Simulation summary

ordered InP0.4As0.4Sb0.2 [I-4m2] | DFT (PBEsol) | lowest optical phonon at the zone centre (negative if imaginary): 31.93 cm⁻¹ | mean linear thermal expansion coefficient at 300 K: 3.693 10⁻⁶/K | mean Grüneisen parameter at 300 K: 0.453 | heat capacity at constant pressure at 300 K: 46.98 J/(mol K) | entropy at 298.15 K: 76.84 J/(mol K)
In2SSe2 [Imm2] | PET-OMAD-S (machine-learned potential) | lowest optical phonon at the zone centre (negative if imaginary): 55.38 cm⁻¹ | mean linear thermal expansion coefficient at 300 K: 9.262 10⁻⁶/K | mean Grüneisen parameter at 300 K: 0.429 | heat capacity at constant pressure at 300 K: 118.60 J/(mol K) | entropy at 298.15 K: 199.65 J/(mol K)
half-Heusler LiZnAs [F-43m] | DFT (PBEsol) | lowest optical phonon at the zone centre (negative if imaginary): 183.2 cm⁻¹ | mean linear thermal expansion coefficient at 300 K: 16.47 10⁻⁶/K | mean Grüneisen parameter at 300 K: 1.350 | heat capacity at constant pressure at 300 K: 69.27 J/(mol K) | entropy at 298.15 K: 89.10 J/(mol K)
InTi2 [P6_3/mmc] | DFT (r2SCAN) | lowest optical phonon at the zone centre (negative if imaginary): 55.18 cm⁻¹ | mean linear thermal expansion coefficient at 300 K: 10.10 10⁻⁶/K | thermal expansion coefficient across the c axis at 300 K: 9.749 10⁻⁶/K | thermal expansion coefficient along the c axis at 300 K: 10.80 10⁻⁶/K | mean Grüneisen parameter at 300 K: 1.586 | heat capacity at constant pressure at 300 K: 73.62 J/(mol K)
Ga3NP2 [Imm2] | DFT (PBEsol) | lowest optical phonon at the zone centre (negative if imaginary): 103.0 cm⁻¹ | mean linear thermal expansion coefficient at 300 K: 5.447 10⁻⁶/K | mean Grüneisen parameter at 300 K: 0.830 | heat capacity at constant pressure at 300 K: 125.70 J/(mol K) | entropy at 298.15 K: 141.54 J/(mol K)
ordered In0.5Al0.5BN2 [Pm] | DFT (PBEsol) | lowest optical phonon at the zone centre (negative if imaginary): 143.4 cm⁻¹ | mean electronic relative permittivity: 5.927 | mean linear thermal expansion coefficient at 300 K: 4.859 10⁻⁶/K | mean Grüneisen parameter at 300 K: 1.281 | heat capacity at constant pressure at 300 K: 58.04 J/(mol K) | entropy at 298.15 K: 42.08 J/(mol K)
NiCaC2 [Amm2] | PET-OMAD-S (machine-learned potential) | lowest optical phonon at the zone centre (negative if imaginary): 193.5 cm⁻¹ | mean linear thermal expansion coefficient at 300 K: 9.051 10⁻⁶/K | mean Grüneisen parameter at 300 K: 1.199 | heat capacity at constant pressure at 300 K: 74.60 J/(mol K) | entropy at 298.15 K: 72.84 J/(mol K)
L12 Zn3Nb [Pm-3m] | PET-OMAD-S (machine-learned potential) | lowest optical phonon at the zone centre (negative if imaginary): 134.5 cm⁻¹ | mean linear thermal expansion coefficient at 300 K: 14.00 10⁻⁶/K | mean Grüneisen parameter at 300 K: 2.087 | heat capacity at constant pressure at 300 K: 97.08 J/(mol K) | entropy at 298.15 K: 133.64 J/(mol K)
Y2C3N6 [C2/m] | PET-OMAD-S (machine-learned potential) | lowest optical phonon at the zone centre (negative if imaginary): 107.0 cm⁻¹ | mean linear thermal expansion coefficient at 300 K: 7.240 10⁻⁶/K | mean Grüneisen parameter at 300 K: 0.911 | heat capacity at constant pressure at 300 K: 182.5 J/(mol K) | entropy at 298.15 K: 185.9 J/(mol K)
ordered Sn0.25Ge0.25Si0.5O2 [C2/m] | DFT (r2SCAN) | lowest optical phonon at the zone centre (negative if imaginary): 163.1 cm⁻¹ | mean linear thermal expansion coefficient at 300 K: 4.293 10⁻⁶/K | mean Grüneisen parameter at 300 K: 1.188 | heat capacity at constant pressure at 300 K: 48.21 J/(mol K) | entropy at 298.15 K: 35.37 J/(mol K)
Al2Ga3InSb6 [Pmm2] | DFT (PBEsol) | lowest optical phonon at the zone centre (negative if imaginary): 33.88 cm⁻¹ | mean linear thermal expansion coefficient at 300 K: 4.899 10⁻⁶/K | mean Grüneisen parameter at 300 K: 0.569 | heat capacity at constant pressure at 300 K: 283.1 J/(mol K) | entropy at 298.15 K: 459.6 J/(mol K)
ordered Mg0.75Hg0.25S [P-43m] | DFT (r2SCAN) | lowest optical phonon at the zone centre (negative if imaginary): 56.12 cm⁻¹ | mean linear thermal expansion coefficient at 300 K: 4.748 10⁻⁶/K | mean Grüneisen parameter at 300 K: 0.544 | heat capacity at constant pressure at 300 K: 44.56 J/(mol K) | entropy at 298.15 K: 59.06 J/(mol K)
ordered In0.25Al0.75N [Pm] | DFT (PBEsol) | lowest optical phonon at the zone centre (negative if imaginary): 130.6 cm⁻¹ | mean linear thermal expansion coefficient at 300 K: 3.492 10⁻⁶/K | mean Grüneisen parameter at 300 K: 0.808 | heat capacity at constant pressure at 300 K: 33.14 J/(mol K) | entropy at 298.15 K: 26.52 J/(mol K)
AgGa3As2Te2 [P-4m2] | DFT (PBEsol) | lowest optical phonon at the zone centre (negative if imaginary): 27.92 cm⁻¹ | mean linear thermal expansion coefficient at 300 K: 6.478 10⁻⁶/K | mean Grüneisen parameter at 300 K: 0.739 | heat capacity at constant pressure at 300 K: 190.88 J/(mol K) | entropy at 298.15 K: 311.44 J/(mol K)
CaSn [Cmcm] | DFT (PBEsol) | lowest optical phonon at the zone centre (negative if imaginary): 53.12 cm⁻¹ | mean linear thermal expansion coefficient at 300 K: 15.73 10⁻⁶/K | mean Grüneisen parameter at 300 K: 1.422 | heat capacity at constant pressure at 300 K: 49.92 J/(mol K) | entropy at 298.15 K: 81.58 J/(mol K) [measured: standard entropy = 70.7 J/(mol K) (298 K)]
SrO [P6_3/mmc] | DFT (r2SCAN) | lowest optical phonon at the zone centre (negative if imaginary): 117.1 cm⁻¹ | mean linear thermal expansion coefficient at 300 K: 13.30 10⁻⁶/K | thermal expansion coefficient across the c axis at 300 K: 13.57 10⁻⁶/K | thermal expansion coefficient along the c axis at 300 K: 12.77 10⁻⁶/K | mean Grüneisen parameter at 300 K: 1.634 | heat capacity at constant pressure at 300 K: 45.36 J/(mol K) [measured: SrO (Fm-3m): linear thermal expansion coefficient = 13.9 10⁻⁶/K (293 to 1473 K), linear thermal expansion coefficient = 14 10⁻⁶/K (ceramic), Grüneisen parameter = 1.74, heat capacity = 45 J/(mol K) (298 K)]
RhMo [P4/mmm] | DFT (PBEsol) | lowest optical phonon at the zone centre (negative if imaginary): 154.0 cm⁻¹ | mean linear thermal expansion coefficient at 300 K: 7.121 10⁻⁶/K | thermal expansion coefficient across the c axis at 300 K: 6.213 10⁻⁶/K | thermal expansion coefficient along the c axis at 300 K: 8.936 10⁻⁶/K | mean Grüneisen parameter at 300 K: 2.293 | heat capacity at constant pressure at 300 K: 48.50 J/(mol K)
TaW2Mo [F-43m] | DFT (PBEsol) | lowest optical phonon at the zone centre (negative if imaginary): 172.1 cm⁻¹ | mean linear thermal expansion coefficient at 300 K: 4.614 10⁻⁶/K | mean Grüneisen parameter at 300 K: 1.608 | heat capacity at constant pressure at 300 K: 95.76 J/(mol K) | entropy at 298.15 K: 126.32 J/(mol K)
Ag3Al [P-6m2] | PET-OMAD-S (machine-learned potential) | lowest optical phonon at the zone centre (negative if imaginary): 53.77 cm⁻¹ | mean linear thermal expansion coefficient at 300 K: 16.07 10⁻⁶/K | thermal expansion coefficient across the c axis at 300 K: 10.75 10⁻⁶/K | thermal expansion coefficient along the c axis at 300 K: 26.70 10⁻⁶/K | mean Grüneisen parameter at 300 K: 2.180 | heat capacity at constant pressure at 300 K: 98.76 J/(mol K) [measured: Ag3Al (P4332): heat capacity = 100 J/(mol K) (290 to 373 K, mean over 17-100 C); Ag3Al (cubic): linear thermal expansion coefficient = 21.1 10⁻⁶/K (298 K)]
RhIr2 [Immm] | PET-OMAD-S (machine-learned potential) | lowest optical phonon at the zone centre (negative if imaginary): 139.5 cm⁻¹ | mean linear thermal expansion coefficient at 300 K: 6.492 10⁻⁶/K | mean Grüneisen parameter at 300 K: 2.442 | heat capacity at constant pressure at 300 K: 72.09 J/(mol K) | entropy at 298.15 K: 98.07 J/(mol K)
SrNaP [P-62m] | DFT (PBEsol) | lowest optical phonon at the zone centre (negative if imaginary): 89.96 cm⁻¹ | mean linear thermal expansion coefficient at 300 K: 18.42 10⁻⁶/K | thermal expansion coefficient across the c axis at 300 K: 18.54 10⁻⁶/K | thermal expansion coefficient along the c axis at 300 K: 18.17 10⁻⁶/K | mean Grüneisen parameter at 300 K: 1.412 | heat capacity at constant pressure at 300 K: 72.63 J/(mol K)
Al5GaP6 [Pmm2] | PET-OMAD-S (machine-learned potential) | lowest optical phonon at the zone centre (negative if imaginary): 78.14 cm⁻¹ | mean linear thermal expansion coefficient at 300 K: 2.775 10⁻⁶/K | mean Grüneisen parameter at 300 K: 0.402 | heat capacity at constant pressure at 300 K: 251.3 J/(mol K) | entropy at 298.15 K: 274.1 J/(mol K)
Ag2YMg [Fm-3m] | DFT (PBEsol) | lowest optical phonon at the zone centre (negative if imaginary): 74.94 cm⁻¹ | mean linear thermal expansion coefficient at 300 K: 16.00 10⁻⁶/K | mean Grüneisen parameter at 300 K: 1.803 | heat capacity at constant pressure at 300 K: 100.80 J/(mol K) | entropy at 298.15 K: 170.92 J/(mol K)
Ba2P [Fm-3m] | DFT (PBEsol) | lowest optical phonon at the zone centre (negative if imaginary): 76.13 cm⁻¹ | mean linear thermal expansion coefficient at 300 K: 12.37 10⁻⁶/K | mean Grüneisen parameter at 300 K: 1.057 | heat capacity at constant pressure at 300 K: 75.45 J/(mol K) | entropy at 298.15 K: 143.37 J/(mol K)
CuCrNb2 [Fm-3m] | DFT (r2SCAN) | lowest optical phonon at the zone centre (negative if imaginary): 178.2 cm⁻¹ | mean linear thermal expansion coefficient at 300 K: 7.320 10⁻⁶/K | mean Grüneisen parameter at 300 K: 1.636 | heat capacity at constant pressure at 300 K: 96.92 J/(mol K) | entropy at 298.15 K: 130.96 J/(mol K)
PtIrW2 [Cmmm] | PET-OMAD-S (machine-learned potential) | lowest optical phonon at the zone centre (negative if imaginary): 75.40 cm⁻¹ | mean linear thermal expansion coefficient at 300 K: 6.150 10⁻⁶/K | mean Grüneisen parameter at 300 K: 2.286 | heat capacity at constant pressure at 300 K: 97.32 J/(mol K) | entropy at 298.15 K: 146.80 J/(mol K)
Mg2SrP2 [P-3m1] | DFT (PBEsol) | lowest optical phonon at the zone centre (negative if imaginary): 130.3 cm⁻¹ | mean linear thermal expansion coefficient at 300 K: 12.07 10⁻⁶/K | thermal expansion coefficient across the c axis at 300 K: 10.53 10⁻⁶/K | thermal expansion coefficient along the c axis at 300 K: 15.16 10⁻⁶/K | mean Grüneisen parameter at 300 K: 1.262 | heat capacity at constant pressure at 300 K: 114.50 J/(mol K)
Ti6InPb [Pm-3] | DFT (r2SCAN) | lowest optical phonon at the zone centre (negative if imaginary): 84.19 cm⁻¹ | mean linear thermal expansion coefficient at 300 K: 9.849 10⁻⁶/K | mean Grüneisen parameter at 300 K: 1.536 | heat capacity at constant pressure at 300 K: 198.08 J/(mol K) | entropy at 298.15 K: 265.36 J/(mol K)
InTlS2 [R3m] | DFT (r2SCAN) | lowest optical phonon at the zone centre (negative if imaginary): 47.30 cm⁻¹ | mean linear thermal expansion coefficient at 300 K: 19.07 10⁻⁶/K | thermal expansion coefficient across the c axis at 300 K: 10.98 10⁻⁶/K | thermal expansion coefficient along the c axis at 300 K: 35.23 10⁻⁶/K | mean Grüneisen parameter at 300 K: 1.841 | heat capacity at constant pressure at 300 K: 97.68 J/(mol K)
Ag2S [P212121] | DFT (r2SCAN) | lowest optical phonon at the zone centre (negative if imaginary): 19.07 cm⁻¹ | mean linear thermal expansion coefficient at 300 K: 26.77 10⁻⁶/K | mean Grüneisen parameter at 300 K: 2.971 | heat capacity at constant pressure at 300 K: 77.52 J/(mol K) | entropy at 298.15 K: 135.69 J/(mol K) [measured: Ag2S (acanthite, P21/c): linear thermal expansion coefficient = 16.8 10⁻⁶/K (293 to 450 K, bulk, from relative elongation); Ag2S (monoclinic, P21/c): standard entropy = 144 J/(mol K) (298 K); Ag2S (α): heat capacity = 76.53 J/(mol K) (298 K)]
ordered InP0.5Sb0.5 [C2/m] | DFT (PBEsol) | lowest optical phonon at the zone centre (negative if imaginary): 78.72 cm⁻¹ | mean linear thermal expansion coefficient at 300 K: 17.80 10⁻⁶/K | mean Grüneisen parameter at 300 K: 2.079 | heat capacity at constant pressure at 300 K: 50.56 J/(mol K) | entropy at 298.15 K: 88.30 J/(mol K)
GaSb [R-3m] | DFT (PBEsol) | lowest optical phonon at the zone centre (negative if imaginary): 36.65 cm⁻¹ | mean linear thermal expansion coefficient at 300 K: 7.138 10⁻⁶/K | thermal expansion coefficient across the c axis at 300 K: 7.211 10⁻⁶/K | thermal expansion coefficient along the c axis at 300 K: 6.992 10⁻⁶/K | mean Grüneisen parameter at 300 K: 0.776 | heat capacity at constant pressure at 300 K: 48.02 J/(mol K) [measured: GaSb (F-43m): Grüneisen parameter = 0.75 (high-temperature value, thermal expansion), heat capacity = 48.5 J/(mol K) (298.15 K); GaSb (zincblende, F-43m): linear thermal expansion coefficient = 6.9 10⁻⁶/K (300 K)]